Computed values

MS1 run on Ga2Al4N5P in #156 finished: unit cell volume = 145.4 Å³, number of formula units Z = 1
CHGNet 0.3.0 (machine-learned potential) run on β-WSnO4 finished: volume of the conventional unit cell (Z = 4) = 477.4 Å³, volume per atom = 19.89 Å³